Crystal & Space group & Theory & Result \\
\hline
CeZnF$_6$ & No. 225 & r2SCAN+U & volume of the conventional unit cell (32 atoms) 583.0 Å³; volume per atom 18.22 Å³ \\
SnGeO$_4$ & No. 88 & PBEsol & volume of the conventional unit cell (24 atoms) 249.4 Å³; volume per atom 10.39 Å³ \\
In5Nb12O32 & P2/m & r2SCAN & volume of the conventional unit cell 757.5 Å³; number of atoms in the cell 49 \\
CuSn$_2$ & No. 225 & HSE06 & volume of the conventional unit cell (Z = 4) 267.7 Å³; volume per atom 22.31 Å³ \\
LaLuGa$_2$O$_6$ & No. 123 & MACE-MPA-0 (machine-learned potential) & volume of the conventional unit cell (Z = 1) 114.8 Å³ \\
cubic hafnium(IV) nitride & - & r2SCAN & volume of the conventional unit cell 300.2 Å³; number of formula units Z 4 \\
HfMo$_6$P$_4$ & No. 187 & r2SCAN & volume of the conventional unit cell 162.1 Å³; number of formula units Z 1 \\
RuSbAs & Pmn21 & HSE06 & volume of the conventional unit cell 112.4 Å³; number of atoms in the cell 6; volume per atom 18.73 Å³ \\
CdZnSc$_4$O$_8$ & No. 216 & r2SCAN & volume of the conventional unit cell 704.0 Å³; number of formula units Z 4 \\
KVW$_2$O$_9$ & No. 35 & r2SCAN & volume of the conventional unit cell 359.1 Å³; number of formula units Z 2 \\
GeSi$_5$ & No. 21 & SG4 & volume of the conventional unit cell (Z = 4) 485.7 Å³ \\
InGaAlP$_3$ & No. 156 & PBEsol & volume of the conventional unit cell (Z = 1) 131.5 Å³; volume per atom 21.92 Å³ \\